Calculated properties

1. AlZn2CuTe4 [I-42m]: AFQMC on the volume (against r2SCAN) correction by AFQMC to the volume -0.5 %